Computed values

fcc Ca in Fm-3m by revPBE → conventional cell volume (4 atoms) 167.8 Å³
TaMn2P2 in I4/mmm by GGA-PBEsol → conventional cell volume (10 atoms) 122.5 Å³
In5AlSb4As2 in P3m1 by r2SCAN50 → conventional cell volume 367.0 Å³, number of formula units Z 1, volume per atom 30.59 Å³
YMg2Zn in Cmcm by r²SCAN → conventional cell volume (Z = 4) 363.4 Å³, volume per atom 22.71 Å³
ZrGe5Ta2C2 in I4/mmm by HISS → conventional cell volume (20 atoms) 311.1 Å³
LaAg2Au2 in Immm by vdW-DF-C09 → conventional cell volume (Z = 2) 209.6 Å³
NiSn3Ge8Te12 in P1 by r2SCAN+rVV10 → conventional cell volume 674.2 Å³, number of atoms in the cell 24, volume per atom 28.09 Å³
Sc2O in P4/nmm by MACE-MPA-0 (machine-learned potential) → conventional cell volume 93.43 Å³, number of atoms in the cell 6
CoAuO2 in R-3m by r²SCAN → conventional cell volume (hexagonal axes) 131.4 Å³, number of atoms in the cell 12
MoPd7 in I4/mmm by GFN1-xTB (tight binding) → conventional cell volume (Z = 2) 257.3 Å³
V3Ag2 in I4/mmm by r2SCAN+SOC → conventional cell volume (10 atoms) 148.7 Å³, volume per atom 14.87 Å³
Cd4Zn4Se7Te in P3m1 by r²SCAN → conventional cell volume 423.4 Å³, number of formula units Z 1
Ba3FeO5 in Pnma by r2SCAN+U → conventional cell volume 632.2 Å³, number of atoms in the cell 36
Li2AcSi2 in I4/mmm by r²SCAN → conventional cell volume 213.5 Å³, number of atoms in the cell 10
orthorhombic barium titanate by GGA-PBE → conventional cell volume 134.9 Å³, number of formula units Z 2
Y2CdS4 in I-4m2 by r2SCAN+rVV10 → conventional cell volume (Z = 2) 319.8 Å³, volume per atom 22.84 Å³